Computed values

We ran PBE0 on CaY2O4 (Fd-3m) and found that its net moment per formula unit is 0.00 μB.